crystal & symmetry & method & remark & result \\
\hline
tetragonal TaPt6Sn & P4/mmm, no. 123 & optB88-vdW & - & volume of the unit cell 132.1 Å³; number of atoms in the cell 8; volume per atom 16.52 Å³ \\
fcc Fe & Fm-3m & DFT-PBE & not the ground state & unit cell volume (4 atoms) 42.14 Å³ \\
orthorhombic Rb4F3Br & Pmmm, no. 47 & DFT-HSE06 & - & volume of the conventional unit cell (8 atoms) 228.1 Å³ \\
monoclinic Co3IrB4 & Pm, no. 6 & DFT-r2SCAN & - & volume of the unit cell (8 atoms) 66.08 Å³ \\
tetragonal Sc5Ag4Tl & P4/mmm, no. 123 & DFT-PBEsol & - & cell volume 199.6 Å³; number of atoms in the cell 10 \\
cubic La4Rh3 & I-43d, no. 220 & r²SCAN+rVV10 & - & unit-cell volume 711.8 Å³; number of atoms in the cell 28; volume per atom 25.42 Å³ \\
trigonal Ta2TiSi3C6 & P3m1, no. 156 & MACE-MPA-0 (machine-learned potential) & - & unit cell volume 147.1 Å³; number of formula units Z 1 \\
HfGeO4 & I41/amd & PBEsol+U & - & conventional cell volume 278.3 Å³; number of atoms in the cell 24; volume per atom 11.60 Å³ \\
hexagonal cuprous telluride (Cu2Te) & P6/mmm, no. 191 & DFT-r2SCAN & - & cell volume V (6 atoms) 139.3 Å³ \\
Ta2CuAl3 & R-3m & rVV10 & - & unit-cell volume (hexagonal axes) 274.6 Å³; number of formula units Z 3 \\
orthorhombic Sr3SiO & Imma, no. 74 & DFT-r2SCAN & - & cell volume 514.0 Å³; number of atoms in the cell 20; volume per atom 25.70 Å³ \\
monoclinic lithium tantalate (LiTaO3) & C2/m, no. 12 & SevenNet-0 (machine-learned potential) & - & unit cell volume 247.0 Å³; number of formula units Z 4 \\
YP & Cmcm & HISS & - & cell volume V (Z = 4) 179.0 Å³ \\
trigonal YAlTeO6 & P312, no. 149 & DFT-HSE06 & - & conventional cell volume 106.2 Å³; number of formula units Z 1 \\
FeSi4P4 & P1 & r²SCAN+rVV10 & - & unit cell volume 142.3 Å³; number of atoms in the cell 9; volume per atom 15.81 Å³ \\
rhombohedral RbSn2Sb3O12 & R-3, no. 148 & MACE-MPA-0 (machine-learned potential) & - & conventional cell volume (hexagonal axes, Z = 6) 1881 Å³ \\